DFT results

Boltzmann equation in r2SCAN+U, with Ca's mass set to 200 predicts that CaCu2O4 (I41/a) (temperature: 300, grain: 50, mass of: Ca, mass: 200.0) has a directionally averaged κL (300 K, 50 nm grains, r²SCAN+U phonon BTE, one element's mass modified) of 4.01 W/m·K.